Calculated properties

r²SCAN predicts that monoclinic Nd5Ir2 (C2/c) (remark: metallic, and in good metals electrons carry most of the heat) has an electronic thermal conductivity by Wiedemann Franz at 300 K of 3.5 W/(m K), a bulk over shear modulus of 3.04, a longitudinal sound speed of 3.04 km/s, a transverse sound speed of 1.45 km/s, a mean sound speed of 1.63 km/s, a Debye temperature of 158 K and a minimum lattice thermal conductivity of 0.35 W/(m K).

r²SCAN gives Ge2TeS (P21/m) (at 300 K) a lattice thermal conductivity of 1.1 W/(m K), an isotopically pure lattice thermal conductivity of 1.1 W/(m K), a lattice thermal conductivity in 100 nm grains of 1.1 W/(m K), a lattice thermal diffusivity of 0.72 mm²/s, an isochoric heat capacity of 1.58 MJ/(m³ K) and a heat capacity weighted anharmonic linewidth percent of frequency of 6.2.

r2SCAN+rVV10 gives NiPtTe4 (P2/m) an electrons per atom (filled shells, Ni 3d) of 8.8, a band centre from the Fermi level (filled shells, Ni 3d) of -2.53 eV, an electrons per atom (filled shells, Pt 5d) of 8.8, a band centre from the Fermi level (filled shells, Pt 5d) of -4.29 eV, an electrons per atom (filled shells, Te 5s) of 1.9 and a band centre from the Fermi level (filled shells, Te 5s) of -11.90 eV.

r²SCAN predicts that cubic Tb3SiBr3 (I4_132) has a superconducting temperature at other mu star without 4f moments (0.10) of 0.00 K and a superconducting temperature at other mu star without 4f moments (0.16) of 0.00 K.

r2SCAN+D3 predicts that Dy3Ga5O12 garnet has a formation energy of -2.88 eV per atom.

r2SCAN + spin-orbit coupling gives hole-type charge carriers in monoclinic Sr2NdTaO6 (P2_1/c) (remark: The holes are so heavy that they may hop rather than move in bands, which the calculation assumes) a Seebeck coefficient at 600 K (doping 1e+18 per cm³) of 842 μV/K, a Seebeck coefficient at 600 K (doping 1e+19 per cm³) of 643 μV/K, a Seebeck coefficient at 600 K (doping 1e+20 per cm³) of 445 μV/K and a Seebeck coefficient at 600 K (doping 1e+21 per cm³) of 246 μV/K.

r²SCAN predicts that Y3Pd (Pnma) has a states at the Fermi level of 0.92 per eV per atom.

r²SCAN gives monoclinic Ni3Sn4 (C2/m) (for T = 600 K) (remark: metallic, and in good metals electrons carry most of the heat; by r2SCAN, their part is 56 W/(m K) at 300 K; the lattice part leaves out scattering by electrons, so may be too high) a lattice thermal conductivity of 2.0 W/(m K), an isotopically pure lattice thermal conductivity of 2.0 W/(m K), a lattice thermal conductivity in 100 nm grains of 1.6 W/(m K), a lattice thermal diffusivity of 0.86 mm²/s, an isochoric heat capacity of 2.31 MJ/(m³ K) and a heat capacity weighted anharmonic linewidth percent of frequency of 4.0.

r²SCAN gives Ti4MnIr (P4/mmm) a states at Fermi level with spin-orbit coupling of 0.97 per eV per atom and a cohesive energy with spin-orbit coupling of 5.08 eV/atom.

r²SCAN gives amorphous Al70Hf22Si8 oxynitride with 34% N (remark: a learned potential made the glass) a static dielectric constant of 12.341.

r²SCAN gives tetragonal TiNb (P4/nmm) a formation energy of 0.04 eV per atom.

HSE predicts that monoclinic AgAl3As2Se2 (C2) has a net magnetic moment of 0.00 μB per atom.

r2SCAN + spin-orbit coupling predicts that Cu2SiSe3 (Cc) (remark: The undoped crystal's own electrons and holes change the coefficient by 10 μV/K or more up to 10¹⁸ per cm³ at 600 K and up to 10¹⁹ at 900 K, and the second set's often at heavier doping and lower temperature too. Those values, of which some even have their sign reversed, hang on the gap, and on giving electrons and holes the same relaxation time. r2SCAN usually makes a gap too narrow. HSE06 gives these bands a gap of 1.37 eV) has a undoped conductivity over relaxation time (best conducting, 600 K) of 0.011 ×10¹⁸ per Ω m s, a undoped conductivity over relaxation time (best conducting, 900 K) of 0.18 ×10¹⁸ per Ω m s, a undoped conductivity over relaxation time (second, 600 K) of 0.0059 ×10¹⁸ per Ω m s, a undoped conductivity over relaxation time (second, 900 K) of 0.092 ×10¹⁸ per Ω m s, a undoped conductivity over relaxation time (third, 600 K) of 0.0058 ×10¹⁸ per Ω m s and a undoped conductivity over relaxation time (third, 900 K) of 0.086 ×10¹⁸ per Ω m s.

r²SCAN gives orthorhombic ZrNb2Mo2 (Cmcm) a colour CIELAB (L*) of 81, a colour CIELAB (a*) of 1, a colour CIELAB (b*) of 4 and a colour CIELAB (C*) of 4.

PET-MAD-S 1.6 (machine-learned potential) predicts that Sn3Ge2Si (Imm2) has a lowest optical phonon at the zone centre (negative if imaginary) of 60.49 cm⁻¹, a mean lattice thermal conductivity at 300 K of 18.24 W/(m K) and a mean lattice thermal conductivity at 300 K with a single isotope of each element of 19.79 W/(m K).

HSE gives NaYMgWO6 (P21) a computed band gap of 5.08 eV.

HSE gives monoclinic AlAsO4 (C2) a computed band gap of 3.49 eV.

r²SCAN gives the (010) surface of LaNi2PtB (Imma) (no spin) a work function of 4.12 eV.

r²SCAN gives cubic MgTiCo4 (F-43m) a net magnetic moment of 0.87 μB per atom.

vdW-DF-C09 gives a 2D sheet of InSe (+1.6% uniaxial strain along the shortest lattice vector) an electron affinity of 4.42 eV.

r²SCAN predicts that the orthorhombic Cu2MgSiSe3S(120) surface (Pmn2_1) has a surface energy of 0.28 J/m².

GGA-PBEsol predicts that tetragonal GaAl2P2As (I-4m2) (remark: without LO-TO splitting) has a highest zone-center phonon frequency of 437 cm⁻¹.

r2SCAN+D3(BJ) predicts that 2H-NbSe2 (P6_3/mmc) (remark: doubtful: a label or description may not fit the structure that was computed) has a formation energy of -0.98 eV per atom.

HSE predicts that a mercury vacancy in rhombohedral HgGa4As4Se (R3m) has a transition level above valence band (0/-1) of 0.02 eV, a transition level below conduction band (0/-1) of 0.96 eV, a transition level above valence band (-1/-2) of 0.10 eV and a transition level below conduction band (-1/-2) of 0.89 eV.

r2SCAN+rVV10 gives monoclinic ScPuCl6 (C2/m) a formation energy of -2.44 eV per atom.

derived from a search for surface states (r2SCAN) predicts that Be4Se3S (Pmn21) (remark: may differ on a face or cut of like energy) has a share of the crystal's semilocal gap that the face keeps of 93 %.

r²SCAN gives monoclinic PdAg5Au2 (Cm) a states at the Fermi level of 0.25 per eV per atom.

r²SCAN predicts that rock salt MgSe (Fm-3m) has a volume of 20.5 Å³ per atom.

r²SCAN predicts that orthorhombic Mn5Fe5Si6 (Amm2) has a nearest neighbours (Fe–Si) of 2.34 Å, a nearest neighbours (Mn–Mn) of 2.38 Å and a nearest neighbours (Mn–Si) of 2.39 Å.

LDA gives trigonal HfRuBr6 (P-31m) a lowest optical phonon at the zone centre (negative if imaginary) of -35.01 cm⁻¹.

r²SCAN gives hexagonal CoIr2 (P-62m) a states at Fermi level with spin-orbit coupling of 1.02 per eV per atom and a cohesive energy with spin-orbit coupling of 5.73 eV/atom.

r²SCAN predicts that Pt7InP2 (I4/mmm) has a shear modulus of 54.9 GPa, a Young's modulus of 152 GPa, a Poisson ratio of 0.38, a density of 16.3 g/cm³, a hydrostatic bulk modulus of 220 GPa and a universal anisotropy index of 0.75.